Computed values

Crystal; Space group; Method; Current-weighted carrier mean free path ℓ (300 K) [nm]; net majority-spin polarisation of the electric current [%]
AlGd; Pbcm, #57; PBEsol; 2.6; -10
D03 Co3Fe; -; PBEsol; 39; 91
Fe4Ni5; I4/mmm, #139; PBEsol; 56; 98